lanthanum magnesium rhodium silicide LaMgRhSi2 (I-4m2) / r²SCAN / atomic volume 19 Å³/atom
barium strontium indium oxide Ba2SrIn2O6 (I4/mmm) / r²SCAN / atomic volume 17 Å³/atom
CGe2Si4Sn (Pm), (001) in-plane biaxial strain of +2% / GGA-PBEsol / atomic volume 20 Å³/atom
CdPb3SeTe3 (Cm), at 4 GPa / r²SCAN / atomic volume 30 Å³/atom